Simulation summary

HSE06 predicts that cubic cuprous oxide in Pn-3m has a unit cell volume (6 atoms) of 78.45 Å³.
r²SCAN gives trigonal YInW2O8 in P-3m1 a unit cell volume of 232.2 Å³ and a number of atoms in the cell of 12.
r²SCAN predicts that monoclinic LuAlB2O6 in C2/c has a unit cell volume of 338.0 Å³ and a number of atoms in the cell of 40.
r²SCAN+D3(BJ) gives triclinic C6H16CoN10O8 in P-1 a unit cell volume (41 atoms) of 344.0 Å³ and a volume per atom of 8.389 Å³.
PET-MAD-S 1.6 (machine-learned potential) gives Li2SnS3 in Imm2 a unit cell volume (Z = 2) of 265.7 Å³ and a volume per atom of 22.14 Å³.
r²SCAN predicts that orthorhombic Ca2Rh2Zn in Immm has a unit cell volume of 200.2 Å³ and a number of atoms in the cell of 10.
r²SCAN predicts that wilkmanite (Ni3Se4) in C2/m has a unit cell volume (14 atoms) of 237.7 Å³.
r²SCAN gives tetragonal SrPdAuAl2 in P4/nmm a unit cell volume (Z = 2) of 207.7 Å³.